formula	space group	method	cell volume (Z = 4) [Å³]
Li3TlO3	P21/c, No. 14	HSEsol	279.2